Crystal  Symmetry  Method  Result
NiWO4  P2/c  PBE+U  cell volume V 134.5 Å³; number of atoms in the cell 12; volume per atom 11.21 Å³
CeYAg4In2  P4/mmm  DFT-PBEsol  conventional cell volume 167.2 Å³; number of formula units Z 1
CoAu  R-3m  DFT-PBEsol  unit-cell volume (hexagonal axes, Z = 3) 84.28 Å³
BaLuCuS₂Te  Cmcm, No. 63  DFT-PBEsol  unit cell volume (24 atoms) 614.1 Å³; volume per atom 25.59 Å³
SbSeI  C2/m  HSE06+D3(BJ)  unit cell volume 368.4 Å³; number of formula units Z 4
K₃NaP₂O₆F₂  P3̄m1, No. 164  r2SCAN+rVV10  cell volume 204.0 Å³; number of formula units Z 1; volume per atom 14.57 Å³
GaAlSb₂  P4̄m2, No. 115  DFT-PBE  unit cell volume 120.4 Å³; number of atoms in the cell 4
YCuSe₂  R3̄m, No. 166  DFT-PBEsol  volume of the conventional unit cell (hexagonal axes, 12 atoms) 338.2 Å³; volume per atom 28.19 Å³